DFT results

Calculations on FeMnNbHf (P4mm, tetragonal) with r²SCAN yield a zz component of the Hf electric-field-gradient tensor in its principal axis system of -1.88 ×10²¹ V/m², an asymmetry parameter η of the Hf EFG tensor of 0.00, a modulus of the hafnium nuclear quadrupole coupling e²Qq/h of 153 MHz, a highest Hf NQR frequency of 32.8 MHz, a zz component of the Nb electric-field-gradient tensor in its principal axis system of 1.30 ×10²¹ V/m² and an asymmetry parameter η of the Nb EFG tensor of 0.00. Calculations on Cu3TlBr8 (Pm, monoclinic) with r²SCAN+U+rVV10 yield a zz component of the Tl electric-field-gradient tensor in its principal axis system of -4.40 ×10²¹ V/m² and an asymmetry parameter η of the Tl EFG tensor of 0.31. With r²SCAN, we obtain for IrNdP (I41md, tetragonal) a zz component of the P electric-field-gradient tensor in its principal axis system of -0.37 ×10²¹ V/m². Calculations on YRbTe4 (P4/nbm, tetragonal) with r²SCAN+rVV10 yield a zz component of the Rb electric-field-gradient tensor in its principal axis system of -1.72 ×10²¹ V/m², an asymmetry parameter η of the Rb EFG tensor of 0.00, a modulus of the rubidium nuclear quadrupole coupling e²Qq/h of 5.55 MHz, a highest Rb NQR frequency of 2.77 MHz, a zz component of the Y electric-field-gradient tensor in its principal axis system of 1.93 ×10²¹ V/m² and an asymmetry parameter η of the Y EFG tensor of 0.00. Calculations on GaPt4Mg5 (P4/mmm, tetragonal) with r²SCAN yield a zz component of the Ga electric-field-gradient tensor in its principal axis system of 0.64 ×10²¹ V/m², an asymmetry parameter η of the Ga EFG tensor of 0.00, a modulus of the gallium nuclear quadrupole coupling e²Qq/h of 2.64 MHz and a highest Ga NQR frequency of 1.32 MHz. Calculations on BaMgAg2Au (Imm2) with r²SCAN yield a zz component of the Ba electric-field-gradient tensor in its principal axis system of 3.36 ×10²¹ V/m², an asymmetry parameter η of the Ba EFG tensor of 0.50, a modulus of the barium nuclear quadrupole coupling e²Qq/h of 19.2 MHz, a highest Ba NQR frequency of 9.97 MHz and a zz component of the Mg electric-field-gradient tensor in its principal axis system of 0.26 ×10²¹ V/m². With r²SCAN, we obtain for Ga3Zn4Ca2Si (P-4m2, tetragonal) a zz component of the Ca electric-field-gradient tensor in its principal axis system of 1.19 ×10²¹ V/m², an asymmetry parameter η of the Ca EFG tensor of 0.35, a modulus of the calcium nuclear quadrupole coupling e²Qq/h of 1.17 MHz, a highest Ca NQR frequency of 0.248 MHz, a zz component of the Si electric-field-gradient tensor in its principal axis system of -3.21 ×10²¹ V/m² and an asymmetry parameter η of the Si EFG tensor of 0.00. With r²SCAN, we obtain for W6AlSi (Pm-3) a zz component of the W electric-field-gradient tensor in its principal axis system of 5.74 ×10²¹ V/m², an asymmetry parameter η of the W EFG tensor of 0.54, a zz component of the Al electric-field-gradient tensor in its principal axis system of 0.00 ×10²¹ V/m² and a zz component of the Si electric-field-gradient tensor in its principal axis system of 0.00 ×10²¹ V/m².